Computed values

1. Sc6SeTe2 [C2/m]: r2SCAN unit cell volume 412.0 Å³, number of atoms in the cell 18
2. Cu3Ge [Pm-3m]: PBEsol unit cell volume (4 atoms) 48.97 Å³
3. C5NbZr5 [C2/m]: MACE-MPA-0 (machine-learned potential) unit cell volume 306.0 Å³, number of atoms in the cell 22
4. Mg3Na4O10Sb2 [C2/m]: r2SCAN unit cell volume (38 atoms) 441.2 Å³
5. Si7Y4 [Pmm2]: r2SCAN unit cell volume (11 atoms) 221.2 Å³
6. BaO [F-43m]: r2SCAN unit cell volume (8 atoms) 208.0 Å³, volume per atom 26.00 Å³
7. MnO6SnZn2 [R3]: r2SCAN+U+rVV10 unit cell volume (hexagonal axes, Z = 3) 313.8 Å³, volume per atom 10.46 Å³
8. CaGa2B2O7 [R32]: HSE06 unit cell volume (hexagonal axes, Z = 3) 497.3 Å³, volume per atom 13.81 Å³
9. Mn2O3 [Ia-3]: PBEsol unit cell volume 825.9 Å³, number of atoms in the cell 80
10. CMgSc2 [P4/nmm]: r2SCAN unit cell volume 147.0 Å³, number of atoms in the cell 8
11. ZnGa4As4S [R3m]: PBEsol unit cell volume (hexagonal axes, 30 atoms) 661.2 Å³, volume per atom 22.04 Å³
12. Ag2CdGeSSe3 [Cm]: HSE06 unit cell volume 411.9 Å³, number of atoms in the cell 16